Calculated properties

When LiInIr4O8 [F-43m] is calculated with DFT (PBE), the unit cell volume (Z = 4) is 700.7 Å³.

When BaSrLuBiO6 [F-43m] is calculated with r2SCAN meta-GGA, the unit cell volume is 608.4 Å³ and the number of atoms in the cell is 40.